DFT results

* Mn₂NbTe₆ (space group C2/m): rVV10 unit-cell volume 485.5 Å³, number of formula units Z 2
* LiH₃N₃C₃Se₃Cl (space group R3m): PBEsol0 volume of the unit cell (hexagonal axes, 42 atoms) 746.6 Å³
* K2SrCdBi2 (space group P-4m2): PET-OMAD-S (machine-learned potential) conventional cell volume (Z = 1) 223.6 Å³
* NaNiO₄V (space group Cmcm): DFT (PBE) cell volume (Z = 4) 330.6 Å³, volume per atom 11.81 Å³
* F₈IO₂Sb (space group P2₁/c): HSE06+D3(BJ) cell volume 685.3 Å³, number of formula units Z 4
* HfSnTaTi (space group P4mm): hybrid DFT (HSE06) cell volume 77.50 Å³, number of formula units Z 1
* B₄C₂Cr₅ (space group Cmmm): DFT (PBE) volume of the unit cell 177.1 Å³, number of atoms in the cell 22, volume per atom 8.050 Å³
* SSeZn₂ (space group P4̄m2): CHGNet 0.3.0 (machine-learned potential) volume of the conventional unit cell 87.17 Å³, number of formula units Z 1
* GeSi (space group P6₃mc): DFT (PBEsol) cell volume 169.8 Å³, number of formula units Z 4
* FNa₂O₂Rh (space group P3̄m1): DFT (r2SCAN) unit cell volume 66.45 Å³, number of atoms in the cell 6
* C₂WZr (space group P6̄m2): DFT-LDA unit cell volume 44.04 Å³, number of formula units Z 1
* NTi₂Zr (space group C2/m): DFT (r2SCAN) unit cell volume (8 atoms) 121.1 Å³, volume per atom 15.14 Å³
* ordered Ga₂Te₀.₅Se₂.₅ (space group P1): DFT (r2SCAN) volume of the unit cell (10 atoms) 262.4 Å³
* GeSnSbCl (space group Amm2): AM05 cell volume V (Z = 2) 201.0 Å³
* Fr₂GdI₆K (space group Fm3̄m): r2SCAN+rVV10 volume of the conventional unit cell (40 atoms) 1989 Å³, volume per atom 49.72 Å³
* AlPbTe₃ (space group P3̄1m): rev-vdW-DF2 conventional cell volume (Z = 2) 318.3 Å³